DFT results

La8CuGa2 [C2/m] | r²SCAN | interband ε2 (0.5 eV) 99 | interband ε2 (0.75 eV) 65 | interband ε2 (1 eV) 47 | interband ε2 (1.25 eV) 41 | interband ε2 (1.5 eV) 35 | interband ε2 (2 eV) 25